Computed values

- Zr3NbN4 (Pm-3m): hybrid DFT (HSE06) cell volume (Z = 1) 92.14 Å³